DFT results

Within r²SCAN+rVV10, Fe5GeB2 [No. 140] is found to have a cell volume V of 325.8 Å³ and a number of formula units Z of 4.

LiCu2SbS4 [No. 82] was studied in GGA-PBEsol, where its cell volume V (Z = 2) equals 312.3 Å³.

InGa3AsPSb2 [Cm] was studied in r²SCAN+SOC, where its cell volume V (16 atoms) equals 422.6 Å³.

LiBSe2 [I-42d] was studied in rSCAN, where its cell volume V (16 atoms) equals 283.7 Å³.

NbC [P63/mmc] was studied in rev-vdW-DF2, where its cell volume V equals 53.05 Å³ and its number of formula units Z equals 2.

Mg3Be2Se2Te3 [No. 44] was studied in r²SCAN, where its cell volume V equals 524.6 Å³, its number of atoms in the cell equals 20 and its volume per atom equals 26.23 Å³.

RuCo2NiSi8 [No. 160] was studied in SevenNet-l3i5 (machine-learned potential), where its cell volume V (hexagonal axes, 36 atoms) equals 483.0 Å³ and its volume per atom equals 13.42 Å³.

Within r²SCAN, RbTi2NbBi4 [No. 12] is found to have a cell volume V (Z = 4) of 901.8 Å³.

Within SevenNet-l3i5 (machine-learned potential), Pb2Hg2S3Te [No. 160] is found to have a cell volume V (hexagonal axes) of 800.9 Å³ and a number of atoms in the cell of 24.

Within SevenNet-l3i5 (machine-learned potential), SnSiO4 [No. 113] is found to have a cell volume V of 122.1 Å³ and a number of atoms in the cell of 12.

Within GGA-PBEsol, Mg2Y [No. 139] is found to have a cell volume V of 151.8 Å³, a number of atoms in the cell of 6 and a volume per atom of 25.30 Å³.

Co4Ni7PtH [No. 123] was studied in r²SCAN, where its cell volume V equals 134.7 Å³ and its number of formula units Z equals 1.

Within r²SCAN, AgCu2PS4 [No. 31] is found to have a cell volume V (16 atoms) of 295.5 Å³.

La3Zn2N3P2 [No. 139] was studied in HSE, where its cell volume V (20 atoms) equals 339.5 Å³ and its volume per atom equals 16.97 Å³.

Within r²SCAN, RbTl2In3F12 [No. 166] is found to have a cell volume V (hexagonal axes, 54 atoms) of 1003 Å³ and a volume per atom of 18.57 Å³.

Within rev-vdW-DF2, titanium dichloride [No. 12] is found to have a cell volume V of 234.9 Å³ and a number of formula units Z of 4.

rock salt yttrium nitride [No. 225] was studied in GGA-PBE, where its cell volume V equals 118.0 Å³ and its number of formula units Z equals 4.

Within r²SCAN, RuCu4 [No. 166] is found to have a cell volume V (hexagonal axes, Z = 3) of 181.4 Å³ and a volume per atom of 12.09 Å³.

Within MACE-MPA-0 (machine-learned potential), Ti3C2Si MAX phase is found to have a cell volume V (Z = 2) of 144.4 Å³.

jalpaite Ag3CuS2 was studied in optB88-vdW, where its cell volume V equals 892.8 Å³, its number of formula units Z equals 8 and its volume per atom equals 18.60 Å³.

Sc3GeS2 [Immm] was studied in r²SCAN, where its cell volume V equals 226.1 Å³, its number of formula units Z equals 2 and its volume per atom equals 18.84 Å³.

In2Mn2N3Cl3 [No. 187] was studied in PET-OMat-S (machine-learned potential), where its cell volume V (Z = 1) equals 168.4 Å³.

rubidium hexafluorobromate [No. 166] was studied in r²SCAN, where its cell volume V (hexagonal axes, 24 atoms) equals 395.3 Å³.

D019 MoCo3 [No. 194] was studied in MACE-MPA-0 (machine-learned potential), where its cell volume V (8 atoms) equals 92.59 Å³.

Within SevenNet-0 (machine-learned potential), BaSrZrNbO6 [No. 99] is found to have a cell volume V (Z = 1) of 145.8 Å³.

Within r²SCAN+U+rVV10, PbMnO(BO3) [No. 62] is found to have a cell volume V (28 atoms) of 340.2 Å³.

La2ScBiO6 [No. 146] was studied in SevenNet-0 (machine-learned potential), where its cell volume V (hexagonal axes) equals 475.4 Å³, its number of formula units Z equals 3 and its volume per atom equals 15.85 Å³.

Within MACE-MPA-0 (machine-learned potential), Cu4MnNiGe2S8 [Amm2] is found to have a cell volume V (Z = 2) of 596.1 Å³.

CaZnAl [F-43m] was studied in WC, where its cell volume V equals 276.7 Å³ and its number of formula units Z equals 4.

Within GGA-PBE, Hf5CN4 [No. 166] is found to have a cell volume V (hexagonal axes, Z = 3) of 355.5 Å³.

Within DFT-LDA, Pb4SSeTe2 [No. 12] is found to have a cell volume V of 464.1 Å³ and a number of atoms in the cell of 16.

Ca5NbO6 [No. 12] was studied in HSE, where its cell volume V (24 atoms) equals 314.8 Å³ and its volume per atom equals 13.12 Å³.